r²SCAN gives orthorhombic Cs$_3$AgO$_2$ [Pnnm, orthorhombic] a r2SCAN E$_g$ w/o SOC of 1.99 eV.
r²SCAN gives trigonal ScInW$_2$O$_8$ [P$\bar{3}$m1, trigonal] a r2SCAN E$_g$ w/o SOC of 3.55 eV.